DFT results

1. Al2WO6 (P-31m): PET-MAD-S 1.6 (machine-learned potential) unit-cell volume 83.80 Å³, number of formula units Z 1, volume per atom 9.311 Å³
2. Pm2TlTe (Cmcm): r2SCAN+rVV10 cell volume (Z = 4) 487.7 Å³
3. PbZnS2 (P-6m2): LDA cell volume V 206.6 Å³, number of atoms in the cell 8, volume per atom 25.82 Å³
4. Mg2GaVO6 (R3): PBEsol cell volume V (hexagonal axes) 298.6 Å³, number of formula units Z 3